First-principles data

formula	symmetry	method	result
Sn2HfRuO6	I4/m	MACE-MPA-0 (machine-learned potential)	unit cell volume (Z = 2) 264.8 Å³; volume per atom 13.24 Å³
ZrV2O4	P3121	DFT (r2SCAN)	unit cell volume (Z = 3) 237.7 Å³
gamma-InSe	R3m	r²SCAN+D3	unit cell volume (hexagonal axes) 354.6 Å³; number of formula units Z 6; volume per atom 29.55 Å³
MoNb2CN2	P-6m2	MACE-MPA-0 (machine-learned potential)	unit cell volume 65.19 Å³; number of atoms in the cell 6
CoAuBi3	P21/m	DFT (r2SCAN)	unit cell volume (Z = 2) 247.9 Å³
Sc3AlSi2	Immm	DFT (r2SCAN)	unit cell volume (Z = 2) 225.0 Å³
TiTaS6	P-1	DFT (r2SCAN)	unit cell volume (16 atoms) 312.5 Å³
Sc2S3	C2/m	TM	unit cell volume (20 atoms) 417.1 Å³; volume per atom 20.85 Å³
galena (PbS)	-	DFT (r2SCAN)	unit cell volume 211.4 Å³; number of formula units Z 4
Zr4CN3	P-3m1	PET-MAD-S 1.6 (machine-learned potential)	unit cell volume (Z = 1) 98.26 Å³
V2Re	I4/mmm	DFT (r2SCAN)	unit cell volume (6 atoms) 81.30 Å³
VPdS2	R-3m	hybrid DFT (HSE06)	unit cell volume (hexagonal axes) 186.5 Å³; number of formula units Z 3; volume per atom 15.54 Å³
Ag5ZnGa4	C2/m	DFT (r2SCAN)	unit cell volume (Z = 2) 350.6 Å³
Sn2NF4Cl	Pmmm	PBE+D3(BJ)	unit cell volume 169.2 Å³; number of formula units Z 1; volume per atom 21.15 Å³
SrLu2BeO5	I4/mcm	DFT (r2SCAN)	unit cell volume (36 atoms) 404.6 Å³; volume per atom 11.24 Å³
TaNiB	Cmcm	DFT-PBEsol	unit cell volume (12 atoms) 130.6 Å³